Simulation summary

[LDA] alpha-cristobalite SiO2 [P41212]: cell volume V = 166.6 Å³, number of formula units Z = 4
[r2SCAN] tetragonal Ir2CdB2 [#139]: unit cell volume (10 atoms) = 124.2 Å³
[PBEsol] brookite TiO2 [Pbca]: unit cell volume (Z = 8) = 255.7 Å³
[r2SCAN] Si2(CN2)N2 [Cmc21]: unit cell volume = 370.7 Å³, number of atoms in the cell = 28
[HSE06] A15 Nb3Au: unit-cell volume (8 atoms) = 141.2 Å³
[PET-OMat-S (machine-learned potential)] CdCN2 [R-3m]: cell volume (hexagonal axes, 12 atoms) = 164.7 Å³
[r2SCAN] trigonal CoMnS2 [#164]: volume of the unit cell (Z = 1) = 63.20 Å³
[PBEsol] RuNi3 [I4/mmm]: unit cell volume = 88.87 Å³, number of formula units Z = 2
[PBEsol] orthorhombic Y2Pt [#62]: unit cell volume (12 atoms) = 290.4 Å³
[PET-OMat-S (machine-learned potential)] rhombohedral Cd4HgSe2Te3 [#160]: conventional cell volume (hexagonal axes) = 1015 Å³, number of formula units Z = 3
[PBEsol] β-AgI [P63mc]: conventional cell volume = 134.0 Å³, number of formula units Z = 2
[r2SCAN] rhombohedral Y2SiSe [#166]: unit cell volume (hexagonal axes, Z = 3) = 298.9 Å³, volume per atom = 24.91 Å³
[PBEsol] ScNi2Ga [Cmcm]: volume of the conventional unit cell (16 atoms) = 223.2 Å³
[PET-OMat-S (machine-learned potential)] rocksaline MgMoN2: cell volume V (Z = 2) = 78.42 Å³
[r2SCAN] HfZrTiNi4As3P [Pm]: cell volume (Z = 1) = 165.7 Å³
[r2SCAN] tetragonal FeIn [#123]: cell volume = 33.18 Å³, number of atoms in the cell = 2
[PET-OMAD-S (machine-learned potential)] Rb3AuI2 [Immm]: cell volume V = 551.7 Å³, number of atoms in the cell = 12
[PBEsol] Mo2CoNi [Pmmm]: conventional cell volume (Z = 1) = 50.40 Å³, volume per atom = 12.60 Å³
[r²SCAN+rVV10] PtAl2Cl2 [P-3m1]: unit cell volume = 125.2 Å³, number of atoms in the cell = 5
[r²SCAN+U+rVV10] hausmannite (manganese(II,III) oxide): unit cell volume = 313.3 Å³, number of atoms in the cell = 28, volume per atom = 11.19 Å³
[HSE06] YAl2BN4 [P2/m]: cell volume = 76.51 Å³, number of atoms in the cell = 8
[r²SCAN+rVV10] orthorhombic Cs2AgNbS4 [#70]: volume of the unit cell = 2029 Å³, number of formula units Z = 8
[r2SCAN] cubic Pt3Cd [#221]: unit cell volume = 64.24 Å³, number of formula units Z = 1
[PET-OMAD-S+D3(BJ) (machine-learned potential)] SiS2-type beryllium bromide: unit cell volume (Z = 4) = 292.5 Å³